Within PBEsol, orthorhombic Rb3I2Cl in Cmcm, #63 is found to have a cell volume V (Z = 4) of 1052 Å³.

tetragonal TiMoWAl in P4mm, #99 was studied in r²SCAN, where its unit cell volume equals 62.82 Å³ and its number of atoms in the cell equals 4.